Computed values

1. monoclinic V$_4$Pd$_5$Pt$_3$ (space group C2), +1.5% (001) biaxial strain: r2SCAN longest distance from V to its first shell of neighbours 2.897 Å, strain normal to the (001) plane -1.690 %
2. orthorhombic VCrB$_2$ (space group Amm2), at a pressure of 10 GPa: r2SCAN longest distance from V to its first shell of neighbours 2.248 Å, change in volume -3.067 %
3. VW3 (space group Immm), -1.6% biaxial strain in the (010) plane: r2SCAN longest distance from V to its first shell of neighbours 2.723 Å, strain normal to the (010) plane 1.486 %